Computed values

MgZr2N [R-3m] was studied in r2SCAN meta-GGA, where its volume of the unit cell (hexagonal axes) equals 216.5 Å³ and its number of atoms in the cell equals 12.